## Nb3CoAl3Ge2 (P-62m)
PBEsol+DMFT results
electronic heat capacity coefficient γ: 7.083 mJ/(mol K²)